CoMnO3(OH) [Pc] / r2SCAN+rVV10 / cell volume (Z = 2) 108.6 Å³
La$_{3}$Pd$_{4}$ [R$\bar{3}$] / DFT-r2SCAN / cell volume V (hexagonal axes, Z = 6) 986.6 Å³
Ba$_{2}$MgO$_{2}$I$_{2}$ [I4/mmm] / DFT-PBEsol / unit cell volume 352.6 Å³ / number of formula units Z 2 / volume per atom 25.18 Å³
RbEuO$_{2}$ [R$\bar{3}$m] / DFT-r2SCAN / unit cell volume (hexagonal axes) 215.6 Å³ / number of atoms in the cell 12 / volume per atom 17.97 Å³
ScTaN$_{2}$ [R3m] / DFT-r2SCAN / volume of the conventional unit cell (hexagonal axes) 130.7 Å³ / number of atoms in the cell 12
Fe$_{2}$Pd$_{7}$ [Fmmm] / DFT-HSE06 / volume of the conventional unit cell 525.9 Å³ / number of atoms in the cell 36 / volume per atom 14.61 Å³
LaPd2Sn [R-3m] / optB86b-vdW / unit cell volume (hexagonal axes, 12 atoms) 263.3 Å³
WRu$_{4}$Al$_{3}$ [I4/mmm] / r2SCAN+rVV10 / volume of the unit cell 217.2 Å³ / number of formula units Z 2 / volume per atom 13.58 Å³
bismuth oxide (Bi$_{2}$O$_{3}$) [Cmcm] / DFT-r2SCAN / unit cell volume (20 atoms) 309.4 Å³
InAl$_{4}$P$_{3}$Sb$_{2}$ [R3m] / DFT-PBEsol / conventional cell volume (hexagonal axes, 30 atoms) 740.7 Å³ / volume per atom 24.69 Å³
IrAlF6 [R-3] / LC-ωPBE / cell volume V (hexagonal axes) 281.7 Å³ / number of atoms in the cell 24 / volume per atom 11.74 Å³
ruthenium dioxide (RuO$_{2}$) [I4$_{1}$/amd] / GFN1-xTB (tight binding) / cell volume (12 atoms) 146.2 Å³ / volume per atom 12.18 Å³